DFT results

Crystal	Space group	Case	Method	Result
Co1 S5 U2	C2/c	-	r2SCAN meta-GGA	C44 50.0 GPa; C55 55.8 GPa; C66 33.1 GPa; C15 7.6 GPa; C25 7.2 GPa; C35 17.3 GPa
Sr3CdIn2	P4/mmm	-	r2SCAN meta-GGA	atomic volume 33.4 Å3/atom
Co1 Sn4	Ccce	-	r2SCAN meta-GGA	PDOS(E_F) of cobalt 3d orbitals per eV per atom of Co 0.61; PDOS(E_F) of tin 5s orbitals per eV per atom of Sn 0.074; PDOS(E_F) of tin 5p orbitals per eV per atom of Sn 0.24
Br3 Ir1	C2/m	-	r2SCAN+rVV10	K/μ 1.90; longitudinal wave speed c_L 2.60 km s⁻¹; transverse wave speed c_T 1.45 km s⁻¹; average elastic wave velocity v_m 1.61 km s⁻¹; T_Debye 162 K; κ_min 0.35 W m⁻¹ K⁻¹
FeBr2	C2/m	-	HSE06 hybrid DFT	calculated bandgap 3.16 eV
C₄H₈N₂S₃	P2₁	under an applied pressure of 3 GPa	DD-r2SCANH	calculated smallest direct gap 3.132 eV
N3 Nb1 V1 Zr1	P6₃22	-	MS-B86bl	net spin moment 0.09 μB per atom
Ba3AsN	C2/m	-	r2SCAN+rVV10	crystallographic density D_x 5.52 g/cm³